Simulation summary

Ca3B2N4 [Pnnm] was studied in r²SCAN, where its formation energy equals -1.4 eV per atom. Measurements on Ca3B2N4 (phase not stated) find a formation enthalpy of -1.2231 eV/atom (298 K, oxide melt solution calorimetry).
Within r²SCAN, FeSmB4 [Pbam] is found to have a formation energy of -0.5 eV per atom.
HfCuGa5 [P4/mmm] was studied in r²SCAN, where its formation energy equals -0.2 eV per atom.
Sn2Cu2Pt [P-6m2] was studied in PBEsol, where its formation energy equals -0.1 eV per atom.
Within r²SCAN, CeCu4Hg [F-43m] is found to have a formation energy of -0.2 eV per atom.
Within PBEsol, Al2Cu2PtAg3 [Fmmm] is found to have a formation energy of -0.2 eV per atom.
Within mBEEF, ZnLaAsO [R-3m] (remark: doubtful: it includes the strain energy of another functional's geometry) is found to have a formation energy of -2.0 eV per atom.
Within r2SCAN+rVV10, SnIn22ZnO32 [R3m] is found to have a formation energy of -1.7 eV per atom.